Simulation summary

Compound & Symmetry & Theory & Result \\
\hline
YSc$_{3}$InN$_{5}$ & Imm2 & PBEsol & volume of the unit cell 242.2 Å³; number of formula units Z 2; volume per atom 12.11 Å³ \\
PbMgI4 & P-3m1 & r²SCAN+rVV10 & cell volume V 456.1 Å³; number of atoms in the cell 12 \\
Ba$_{2}$TiS$_{4}$ & Pnma & r²SCAN+rVV10 & conventional cell volume 763.0 Å³; number of formula units Z 4; volume per atom 27.25 Å³ \\
BAl$_{2}$P$_{2}$As & P3m1 & PBEsol & conventional cell volume 218.3 Å³; number of formula units Z 2; volume per atom 18.19 Å³ \\
zinc-blende GaN & F-43m & PBEsol+D3(BJ)-ATM & cell volume (8 atoms) 89.73 Å³ \\
GaTi$_{2}$VO$_{8}$ & Pc & r²SCAN+rVV10 & volume of the unit cell (24 atoms) 237.8 Å³ \\
Cu$_{2}$InAlO$_{4}$ & C2/m & SevenNet-l3i5 (machine-learned potential) & cell volume V 194.9 Å³; number of formula units Z 2 \\
HfZrTi$_{2}$Se$_{8}$ & Amm2 & PBE & unit cell volume 549.1 Å³; number of formula units Z 2 \\
CaCuGe2O6 & C2/c & r2SCAN & cell volume V (40 atoms) 477.6 Å³ \\
Zr$_{2}$Ag & I4/mmm & PBE & unit cell volume (6 atoms) 128.9 Å³ \\
ScAlO$_{3}$ perovskite & Pnma & r²SCAN0 & volume of the unit cell 182.4 Å³; number of formula units Z 4 \\
ThIrSi & I4$_{1}$md & r2SCAN & unit-cell volume 251.8 Å³; number of formula units Z 4 \\